Within PBEsol+DMFT, Al1 Fe2 Ge1 in Pmmm, no. 47 (P4/mmm order with 33% unlike pairs) is found to have an electronic specific heat coefficient C_el/T of 14.088 mJ/(mol K²). Within DFT-r2SCAN, Co1 Ta3 in Pm-3n, no. 223 is found to have a hull distance of 95 meV per atom, a cohesive energy of the solid of 7.19 eV per atom, a DOS at the Fermi level of 0.50 per eV per atom, a Sommerfeld parameter γ from the bare DOS at E_F of 4.68 mJ/(mol K²), a calculated density of 15.45 g cm⁻³ and a formation energy with SOC of -0.041 eV per atom. Within PBEsol+DMFT, Se6 Sn2 V1 in R-3, no. 148 (remark: not the ground state) is found to have an electronic specific heat coefficient C_el/T of 13.743 mJ/(mol K²). Hf1 Ni1 Si1 in Pnma, no. 62 was studied in PBEsol, harmonic, at constant volume, where its harmonic lattice specific heat at 298 K computed with the PBEsol functional equals 66.6 J/(mol K). Within r²SCAN+DMFT at 600 K with a fixed double counting, Fe1 Mg1 Y4 in F-43m, no. 216 (double counting: fixed, bands: r2scan, kelvin: 600) is found to have a DMFT magnetic-ion character of the band-edge states (lesser of the two edge values, 0 if there is no gap or a broad band defines it) of 0.00 % and an electronic heat capacity coefficient by DMFT of 24.6 mJ/(mol K²). N1 Se1 Ti1 Zr1 in R3m, no. 160 (on the lattice of ZrTiCSe) was studied in PBEsol+DMFT, where its electronic specific heat coefficient C_el/T equals 6.392 mJ/(mol K²). Gd1 Ni2 P2 in I4/mmm, no. 139 (+1.6% uniaxial strain along [100], other dimensions held) was studied in PBEsol+DMFT, where its electronic specific heat coefficient C_el/T equals 4.450 mJ/(mol K²). In experiments on VH2 (Fm-3m), the cohesive energy is 3.42 eV per atom and the density is 4.51 g/cm³. VH2 in I4/mmm was studied in DFT-r2SCAN, where its hull distance equals 0.0 meV per atom, its cohesive energy of the solid equals 3.40 eV per atom, its DOS at the Fermi level equals 0.41 per eV per atom, its Sommerfeld parameter γ from the bare DOS at E_F equals 2.91 mJ/(mol K²) and its calculated density equals 4.44 g cm⁻³. Experimentally, YN (Fm-3m) has a standard entropy of 37.67 J/(mol K) (298 K). YN (yttrium mononitride) in P6_3/mmc, no. 194 was studied in DFT-PBEsol, where its entropy at 298.15 K equals 41.42 J/(mol K). The (100) surface of SrRuSi3 in I4mm (4.2 Å film) was studied in PBEsol+DMFT, where its electronic specific heat coefficient C_el/T equals 8.090 mJ/(mol K²). Mg5 Sc2 Zn1 in Amm2, no. 38 was studied in DFT-r2SCAN, where its hull distance equals 54 meV per atom, its cohesive energy of the solid equals 2.32 eV per atom, its DOS at the Fermi level equals 0.73 per eV per atom, its Sommerfeld parameter γ from the bare DOS at E_F equals 13.76 mJ/(mol K²) and its calculated density equals 2.69 g cm⁻³. Within DFT-r2SCAN, Hf3Au2Al4 in C2/m is found to have a hull distance of 55 meV per atom, a cohesive energy of the solid of 5.03 eV per atom, a DOS at the Fermi level of 0.40 per eV per atom, a Sommerfeld parameter γ from the bare DOS at E_F of 8.55 mJ/(mol K²), a calculated density of 10.77 g cm⁻³ and a formation energy with SOC of -0.568 eV per atom. Within DFT-r2SCAN, Hf1 P4 Sc1 Zr2 in P2/m, no. 10 is found to have a hull distance of 29 meV per atom, a cohesive energy of the solid of 5.96 eV per atom, a DOS at the Fermi level of 0.40 per eV per atom, a Sommerfeld parameter γ from the bare DOS at E_F of 7.44 mJ/(mol K²), a calculated density of 5.99 g cm⁻³ and a formation energy with SOC of -1.541 eV per atom. V3ZnN in Cmcm was studied in DFT-r2SCAN, where its hull distance equals 73 meV per atom, its cohesive energy of the solid equals 4.70 eV per atom, its DOS at the Fermi level equals 0.40 per eV per atom, its Sommerfeld parameter γ from the bare DOS at E_F equals 4.70 mJ/(mol K²) and its calculated density equals 6.56 g cm⁻³. Ba2 Co1 O6 Sb1 in P-6m2, no. 187 was studied in r²SCAN+U, harmonic, at constant volume, where its harmonic lattice specific heat at T = 298 K at the r²SCAN+U level equals 198 J/(mol K). Ga6 Pd1 Y2 in P-3m1, no. 164 was studied in DFT-r2SCAN, where its hull distance equals 43 meV per atom, its cohesive energy of the solid equals 3.91 eV per atom, its DOS at the Fermi level equals 0.38 per eV per atom, its Sommerfeld parameter γ from the bare DOS at E_F equals 8.01 mJ/(mol K²) and its calculated density equals 7.03 g cm⁻³. Within DFT-r2SCAN, Ag1 Ca1 Mn1 P1 in P4/nmm, no. 129 is found to have a hull distance of 82 meV per atom, a cohesive energy of the solid of 3.55 eV per atom, a DOS at the Fermi level of 0.57 per eV per atom, a Sommerfeld parameter γ from the bare DOS at E_F of 5.40 mJ/(mol K²) and a calculated density of 4.85 g cm⁻³. Within PBEsol+DMFT, Pd6SbTe2 in I4mm (-1% biaxial strain in the (001) plane) is found to have an electronic specific heat coefficient C_el/T of 10.080 mJ/(mol K²). La2 S5 Zr1 in Pnma, no. 62 was studied in DFT-r2SCAN, where its phonon contribution to the entropy (T = 50 K) equals 21.6 J/(mol K), its phonon contribution to the entropy (T = 100 K) equals 75.2 J/(mol K), its phonon contribution to the entropy (T = 200 K) equals 173.6 J/(mol K), its phonon contribution to the entropy (T = 298 K) equals 244.0 J/(mol K), its phonon contribution to the entropy (T = 600 K) equals 377.6 J/(mol K) and its phonon contribution to the entropy (T = 1000 K) equals 478.4 J/(mol K). Within PBEsol+DMFT, VRh3 in Pm-3m (+1.5% uniaxial strain along [111]) is found to have an electronic specific heat coefficient C_el/T of 6.604 mJ/(mol K²). Ce6SbS12 in R-3 was studied in r²SCAN+rVV10, where its hull distance equals 48 meV per atom, its cohesive energy of the solid equals 5.41 eV per atom, its DOS at the Fermi level equals 1.09 per eV per atom, its Sommerfeld parameter γ from the bare DOS at E_F equals 48.6 mJ/(mol K²), its calculated density equals 4.61 g cm⁻³ and its formation energy with SOC equals -1.949 eV per atom. Within DFT-r2SCAN, B12 Ba2 H12 in Fm-3, no. 202 is found to have a hull distance of 120 meV per atom, a cohesive energy of the solid of 4.41 eV per atom, a DOS at the Fermi level of 0.40 per eV per atom, a Sommerfeld parameter γ from the bare DOS at E_F of 24.7 mJ/(mol K²) and a calculated density of 2.42 g cm⁻³. Co2Ni3 in C2/m was studied in PBEsol+DMFT, where its electronic specific heat coefficient C_el/T equals 101.90 mJ/(mol K²). Y6Pt13Al4 in Im-3m was studied in DFT-r2SCAN, where its phonon contribution to the entropy (T = 50 K) equals 113 J/(mol K), its phonon contribution to the entropy (T = 100 K) equals 329 J/(mol K), its phonon contribution to the entropy (T = 200 K) equals 651 J/(mol K), its phonon contribution to the entropy (T = 298 K) equals 865 J/(mol K), its phonon contribution to the entropy (T = 600 K) equals 1254 J/(mol K) and its phonon contribution to the entropy (T = 1000 K) equals 1543 J/(mol K). Within DFT-r2SCAN, Ga1 O6 Rh3 in P2/m, no. 10 is found to have a hull distance of 87 meV per atom, a cohesive energy of the solid of 4.73 eV per atom, a DOS at the Fermi level of 0.20 per eV per atom, a Sommerfeld parameter γ from the bare DOS at E_F of 4.6 mJ/(mol K²) and a calculated density of 7.30 g cm⁻³. Ca1 Ga2 Ni5 in Immm, no. 71 was studied in DFT-r2SCAN, where its hull distance equals 122 meV per atom, its cohesive energy of the solid equals 4.11 eV per atom, its DOS at the Fermi level equals 0.41 per eV per atom, its Sommerfeld parameter γ from the bare DOS at E_F equals 7.84 mJ/(mol K²) and its calculated density equals 7.02 g cm⁻³. Within a learned potential, harmonic, at constant volume, on a structure that the potential relaxed and DFT didn't, BaSrNiWO6 in F-43m is found to have a harmonic heat capacity at 298 K by a learned potential of 199 J/(mol K). H2 Hf1 Se1 in R3m, no. 160 was studied in DFT-r2SCAN, where its wavenumber of the lowest-lying optical phonon at the Brillouin zone centre (negative if imaginary) equals 169.4 cm-1, its average linear CTE at 300 K equals 7.576 10⁻⁶/K, its in-plane (⊥ c) coefficient of linear thermal expansion at 300 K equals 7.764 10⁻⁶/K, its linear expansion coefficient α_∥c at 300 K equals 7.200 10⁻⁶/K, its mean Gruneisen parameter ⟨γ⟩ (300 K) equals 1.322 and its C_p at 300 K equals 57.56 J/(mol K). AuSn2 with 2/8 of the Au sublattice occupied by Zn and 5/16 of the Sn sublattice by Al was studied in DFT-r2SCAN (remark: it fails the test of stability), where its excess volume relative to the pure elements equals 4.35 %, its formation energy relative to the pure elements equals -0.0942 eV/atom and its E_hull (compound itself excluded from the hull) equals 0.1374 eV/atom. Fe1 Nb1 Pt2 in P4/mmm, no. 123 (on the lattice of NbZnPt2) was studied in PBEsol+DMFT, where its electronic specific heat coefficient C_el/T equals 23.376 mJ/(mol K²). Within DFT-r2SCAN, Ce2 N4 Ta1 U1 in P2/m, no. 10 is found to have a hull distance of 33 meV per atom, a cohesive energy of the solid of 6.64 eV per atom, a DOS at the Fermi level of 0.67 per eV per atom, a Sommerfeld parameter γ from the bare DOS at E_F of 12.64 mJ/(mol K²), a calculated density of 11.28 g cm⁻³ and a formation energy with SOC of -1.590 eV per atom. Within r²SCAN, harmonic, As1 Cu1 Ge1 S1 in R3m, no. 160 is found to have an upper edge divided by lower edge of the lowest-frequency gap in the r2SCAN phonon spectrum (set to 1 without a gap) of 1.2, a zero-point energy (r2SCAN) of 35.6 meV per atom and a lattice vibrational entropy (r2SCAN, T = 298 K) of 127.6 J/(mol K).